Crystal; Space group; Case; Theory; Result
Ga2 Ni5 Sb1; I4/mmm; -; r²SCAN; calculated band gap with spin-orbit coupling 0.00 eV
orthorhombic antiperovskite Ca₃AsN; -; lithium-for-calcium substitution, on the 8d position, fractional coordinates 0.22, 0.02, 0.72; DD-RSH-CAM; "transition level above valence band (0/-1) 0.00 eV; transition level below conduction band (0/-1) 1.92 eV"
Ir1 Ru2; Pnma; -; r²SCAN; "plasma frequency 7.35 eV; rms Fermi velocity 6.02 ×10⁵ m/s; resistivity times mean free path 5.88 ×10⁻¹⁶ Ω m²; lowest plasma frequency 6.78 eV; highest plasma frequency 8.27 eV; resistivity times mean free path along best axis 4.48 ×10⁻¹⁶ Ω m²"
Sr3Zn4; Immm; -; r²SCAN; "reflectance (450 nm) 63 %; reflectance (550 nm) 66 %; reflectance (633 nm) 71 %; reflectance (650 nm) 71 %"